DFT results

Compound  Symmetry  Method  Result
Ta5Al  P2/m  r²SCAN  cell volume V (Z = 1) 106.1 Å³; volume per atom 17.68 Å³
orthorhombic FeLiMgO3  Imm2  r²SCAN+U  cell volume V (Z = 2) 108.5 Å³
tetragonal CsRh2Sb2  I4/mmm  r²SCAN+rVV10  cell volume V (10 atoms) 273.4 Å³
rutile O2Sn  -  PBEsol  cell volume V (6 atoms) 75.42 Å³; volume per atom 12.57 Å³
Au6InSn  Fm-3m  GAM  cell volume V 639.0 Å³; number of formula units Z 4
trigonal As6Cu6Hf2Ta  P-31m  r²SCAN  cell volume V (15 atoms) 250.0 Å³; volume per atom 16.67 Å³
rhombohedral As2BaLi4  R-3m  r²SCAN  cell volume V (hexagonal axes, Z = 3) 434.1 Å³
HfNbN2  R-3m  r²SCAN  cell volume V (hexagonal axes, 12 atoms) 134.4 Å³